Simulation summary

tetragonal MoPtNi$_2$ intermetallic in I$\bar{4}$m2 by SevenNet-0 (machine-learned potential) (remark: doubtful: it relaxed to a cell whose proportions differ from the given one's by over 8%) => unit cell volume 105.0 Å³, number of formula units Z 2, volume per atom 13.13 Å³
GaAl3As4 in Amm2 by PET-MAD-S 1.6 (machine-learned potential) => unit cell volume (16 atoms) 366.3 Å³